Q: What does evGW@r2SCAN give for triclinic C12H14Cl2N2O8 (P-1) (pressurized to 4.5 GPa)?
A: The calculated smallest direct gap is 6.824 eV.

Task: estimate the r2SCAN result for CoRu4Ir4 (I4/mmm).
Answer: log moment slope with log volume 2.88 and hydrostatic bulk modulus 326 GPa

Q: What does r2SCAN+U+rVV10 give for monoclinic Al2MnI2Br6 (C2/m)?
A: The electron mass (along b) is 21 m_e and the electron mass (at 19° from [101]) is 24 m_e.

Task: estimate the r2SCAN result for tetragonal Zn2Pt4MgGe (P4/mmm).
Answer: states at the Fermi level 0.24 per eV per atom

Q: What does PET-OMAD-S (machine-learned potential) give for tetragonal GaCuSc2 (P4/mmm)?
A: The shear modulus (Hill average) is 41.70 GPa, the Young's modulus (Hill average) is 107.5 GPa, the elastic constant C11 is 153.7 GPa, the elastic constant C12 is 27.22 GPa, the elastic constant C13 is 71.11 GPa and the elastic constant C33 is 115.7 GPa.

Q: What does RPA+ on HSE06's orbitals give for migration of the Sn_Si–V_Si pair in Si (neutral) (remark: In r2SCAN, at the lowest form, the triplet lies only +0.04 eV from the closed shell before it relaxes, and it has a path only in the smaller cell; The program warned of gap_may_close; this method missed its lab check)?
A: The migration barrier (in all three dimensions) is 1.58 eV.

Q: What does PBEsol give for a neutral vacancy on the Mg sublattice (V_Mg) in orthorhombic Pt5Mg2Sb (Pbam) (supercell size: 32 atoms)?
A: The density of states within about 0.4 eV of the Fermi level is 0.323 states/eV per atom.

Task: estimate the HSE06 result for monoclinic ZnSc2Se4O12 (Pc).
Answer: calculated band gap 5.67 eV

Task: estimate the MS-PBEl result for a neutral C interstitial (C_i) in monoclinic CuPd8Y3 (Cm) (relative to the pure elements, supercell of 36 atoms) (remark: doubtful: it includes the strain energy of another functional's geometry).
Answer: formation energy 1.46 eV

Q: What does r2SCAN+U give for rhombohedral Ni16Mg9O32 (R3) (temperature: 300) (remark: without scattering by spins)?
A: The lattice thermal conductivity in its best direction at 300 K by the Boltzmann equation in r2SCAN+U is 7.53 W/(m K), the mean lattice thermal conductivity with one isotope of each element at 300 K by the Boltzmann equation in r2SCAN+U is 6.90 W/(m K), the lattice thermal conductivity along a at 300 K by the Boltzmann equation in r2SCAN+U is 6.51 W/(m K), the lattice thermal conductivity along b at 300 K by the Boltzmann equation in r2SCAN+U is 6.51 W/(m K) and the lattice thermal conductivity along c at 300 K by the Boltzmann equation in r2SCAN+U is 7.53 W/(m K).

Q: What does vdW-DF3-opt1 give for monoclinic Au4Y4SiGe3 (Cm)?
A: The density of states within about 0.4 eV of the Fermi level is 0.440 states/eV per atom.

Task: estimate the r2SCAN+rVV10 result for I4/mmm TiAl3(112) on I-42d CuBS2(101) (remark: this method failed a lab check: work of separation).
Answer: work of separation 1.84 J/m²

Task: estimate the r2SCAN result for monoclinic VP4 (C2/c).
Answer: distance to the next valence band of its spin 0.01 eV

Task: estimate the r2SCAN result for tetragonal AlCu4La2Ge3 (P-4m2).
Answer: states at the Fermi level 0.37 per eV per atom

Task: estimate the r2SCAN+U result for Li3FeV(P2O7)2 (P1).
Answer: magnetic moment 0.26 μB per atom

Task: estimate the HSE06 result for rhombohedral CrTlNa2Br6 (R3).
Answer: calculated band gap 2.42 eV

Q: What does r2SCAN give for tetragonal NaLiSO4 (I-4)?
A: The electron effective mass is 0.59 electron masses.

Q: What does r2SCAN+rVV10 give for Li2SiO3 (100) with a Ni (001) overlayer?
A: The spacing is 2.05 Å.

Task: estimate the r2SCAN with HSE06 band edges result for Sn at the Sb position (Sn_Sb) in orthorhombic NiAgSbS3 (P212121) (in the growth limit that most favours this defect).
Answer: formation energy with Fermi level at valence band top (charge -1) 1.54 eV

Q: What does r2SCAN give for cubic RuRbCs2F6 (Fm-3m)?
A: The electron density of states mass is 6.7 m_e, the effective density of conduction states at 300 K is 4.3e+20 per cm³, the distance to the next conduction band of its spin is 1.75 eV, the distance to the conduction bottom of the other spin is 1.61 eV, the hole mass is 31 m_e and the hole density of states mass is 23 m_e.

Task: estimate the r2SCAN+U result for LiGd2MoO6 (C2/m).
Answer: energy above hull 70 meV/atom and density 7.15 g/cm³

Q: What does r2SCAN+U+rVV10 give for rhombohedral MnPbLi2I6 (R3)?
A: The sizes of spin moments (with spin-orbit coupling, Mn) is 4.62 μB.

Task: estimate the r2SCAN result for the (10-11) surface of ScRu2 (P63/mmc) (ending in half a plane of Ru over ScRu).
Answer: tensile surface stress averaged over directions 3.7 N/m

Task: estimate the r2SCAN result for monoclinic Al5Ni2La4 (P2/m).
Answer: bulk modulus 58 GPa